Within r2SCAN meta-GGA, InCuPd₁₄ [Amm2] is found to have an average net Bader charge per Pd atom of -0.08 e, an average net Bader charge per Cu atom of 0.23 e and an average net Bader charge per In atom of 0.85 e.

Ga₂AuPtSr [P4/nmm] was studied in r2SCAN meta-GGA, where its average net Bader charge per Sr atom equals 1.45 e, its average net Bader charge per Pt atom equals -1.43 e, its average net Bader charge per Au atom equals -0.86 e and its average net Bader charge per Ga atom equals 0.42 e.

Within r2SCAN meta-GGA, Ba2Pd6BiAs [R-3m] is found to have an average net Bader charge per Ba atom of 1.36 e, an average net Bader charge per Pd atom of -0.44 e, an average net Bader charge per Bi atom of 0.00 e and an average net Bader charge per As atom of -0.07 e.

LaCsGeSe₄ [P2₁] was studied in r2SCAN+rVV10, where its average net Bader charge per Cs atom equals 0.82 e, its average net Bader charge per La atom equals 1.88 e, its average net Bader charge per Ge atom equals 1.00 e and its average net Bader charge per Se atom equals -0.92 e.

Al₃Mn₄Sc₂C₃ [C2/c] was studied in r2SCAN meta-GGA, where its average net Bader charge per Sc atom equals 1.61 e, its average net Bader charge per Mn atom equals 0.44 e, its average net Bader charge per Al atom equals -0.14 e and its average net Bader charge per C atom equals -1.52 e.

Within r2SCAN meta-GGA, CaAgGaF6 [P-31c] is found to have an average net Bader charge per Ag atom of 0.82 e, an average net Bader charge per Ca atom of 1.70 e, an average net Bader charge per Ga atom of 2.19 e and an average net Bader charge per F atom of -0.78 e.

PtCoGe₂ [P2₁/m] was studied in r2SCAN meta-GGA, where its average net Bader charge per Co atom equals -0.05 e, its average net Bader charge per Pt atom equals -0.74 e and its average net Bader charge per Ge atom equals 0.39 e.

RhMgCa₂O₆ [P2₁/c] was studied in r2SCAN meta-GGA, where its average net Bader charge per Ca atom equals 1.61 e, its average net Bader charge per Mg atom equals 1.76 e, its average net Bader charge per Rh atom equals 2.00 e and its average net Bader charge per O atom equals -1.16 e.

Sc₂Se [P6₃/mmc] was studied in r2SCAN meta-GGA, where its average net Bader charge per Sc atom equals 0.74 e and its average net Bader charge per Se atom equals -1.48 e.

Co₂F₅ [P1̄] was studied in r2SCAN+U, where its average net Bader charge per Co atom equals 1.79 e and its average net Bader charge per F atom equals -0.72 e.

Y₃PS₆ [Cmc2₁] was studied in r2SCAN meta-GGA, where its average net Bader charge per Y atom equals 2.05 e, its average net Bader charge per P atom equals 0.87 e and its average net Bader charge per S atom equals -1.17 e.

Ru₁₉Er₅P₁₂ [P6̄2m] was studied in r2SCAN meta-GGA, where its average net Bader charge per Er atom equals 1.70 e, its average net Bader charge per Ru atom equals -0.19 e and its average net Bader charge per P atom equals -0.41 e.

KTh₂P₃O₁₂ [C2/c] was studied in r2SCAN meta-GGA, where its average net Bader charge per K atom equals 0.90 e, its average net Bader charge per Th atom equals 2.95 e, its average net Bader charge per P atom equals 3.88 e and its average net Bader charge per O atom equals -1.54 e.

Al₃YSrO₇ [Cmm2] was studied in r2SCAN meta-GGA, where its average net Bader charge per Sr atom equals 1.65 e, its average net Bader charge per Y atom equals 2.30 e, its average net Bader charge per Al atom equals 2.55 e and its average net Bader charge per O atom equals -1.66 e.

ZnSr₂TeO₆ [C2/m] was studied in r2SCAN meta-GGA, where its average net Bader charge per Sr atom equals 1.64 e, its average net Bader charge per Zn atom equals 1.44 e, its average net Bader charge per Te atom equals 3.41 e and its average net Bader charge per O atom equals -1.35 e.

Within r2SCAN meta-GGA, AuMgAs [F4̄3m] is found to have an average net Bader charge per Mg atom of 1.65 e, an average net Bader charge per Au atom of -1.15 e and an average net Bader charge per As atom of -0.50 e.

RhRb₄SbBr₁₂ [P4/mmm] was studied in r2SCAN+rVV10, where its average net Bader charge per Rb atom equals 0.86 e, its average net Bader charge per Rh atom equals 0.75 e, its average net Bader charge per Sb atom equals 1.76 e and its average net Bader charge per Br atom equals -0.50 e.

BaFePO₄F₂ [P2₁/c] was studied in r2SCAN+U, where its average net Bader charge per Ba atom equals 1.72 e, its average net Bader charge per Fe atom equals 2.09 e, its average net Bader charge per P atom equals 3.87 e, its average net Bader charge per O atom equals -1.53 e and its average net Bader charge per F atom equals -0.78 e.

Within r2SCAN meta-GGA, IrW₃B₃ [Cmcm] is found to have an average net Bader charge per W atom of 0.94 e, an average net Bader charge per Ir atom of -1.00 e and an average net Bader charge per B atom of -0.61 e.

Zn₅AgSr₆ [Cmmm] was studied in r2SCAN meta-GGA, where its average net Bader charge per Sr atom equals 1.24 e, its average net Bader charge per Ag atom equals -1.33 e and its average net Bader charge per Zn atom equals -1.22 e.

Within r2SCAN+rVV10, PdCaBa [Pmma] is found to have an average net Bader charge per Ba atom of 0.46 e and an average net Bader charge per Pd atom of -1.49 e.

C22H28I4N4O2PtS2 [P-1] was studied in r2SCAN+rVV10, where its average net Bader charge per I atom equals -0.16 e.

rock-salt YAs [Fm-3m] was studied in r2SCAN meta-GGA, where its average net Bader charge per Y atom equals 1.83 e and its average net Bader charge per As atom equals -1.83 e.

Within r2SCAN+rVV10, InSeS [P2₁/c] is found to have an average net Bader charge per In atom of 1.30 e, an average net Bader charge per Se atom of -0.38 e and an average net Bader charge per S atom of -0.92 e.

Within r2SCAN meta-GGA, Ru₂Pr₅O₁₂ [C2/m] is found to have an average net Bader charge per Pr atom of 2.22 e, an average net Bader charge per Ru atom of 1.96 e and an average net Bader charge per O atom of -1.25 e.

Within r2SCAN meta-GGA, Sr3MgIn2 [P4/mmm] is found to have an average net Bader charge per Sr atom of 1.24 e, an average net Bader charge per Mg atom of -0.91 e and an average net Bader charge per In atom of -1.40 e.

Ti12CuAl3 [P4/mmm] was studied in r2SCAN meta-GGA, where its average net Bader charge per Ti atom equals 0.49 e, its average net Bader charge per Cu atom equals -1.78 e and its average net Bader charge per Al atom equals -1.36 e.

Within r2SCAN meta-GGA, YPtAl11 [C2/m] is found to have an average net Bader charge per Y atom of 1.57 e, an average net Bader charge per Pt atom of -4.21 e and an average net Bader charge per Al atom of 0.24 e.

AuZnO₂ [R3̄m] was studied in r2SCAN meta-GGA, where its average net Bader charge per Zn atom equals 1.43 e, its average net Bader charge per Au atom equals 0.64 e and its average net Bader charge per O atom equals -1.04 e.

Within r2SCAN+U, RhFeMgO₄ [P4₁22] is found to have an average net Bader charge per Mg atom of 1.75 e, an average net Bader charge per Fe atom of 1.91 e, an average net Bader charge per Rh atom of 1.35 e and an average net Bader charge per O atom of -1.25 e.

Within r2SCAN+rVV10, AlAgFr₂Cl₆ [Fm3̄m] is found to have an average net Bader charge per Fr atom of 0.88 e, an average net Bader charge per Ag atom of 0.67 e, an average net Bader charge per Al atom of 2.46 e and an average net Bader charge per Cl atom of -0.82 e.

Within r2SCAN meta-GGA, TaPt9Al2 [P4/mmm] is found to have an average net Bader charge per Ta atom of 1.88 e, an average net Bader charge per Pt atom of -0.68 e and an average net Bader charge per Al atom of 2.11 e.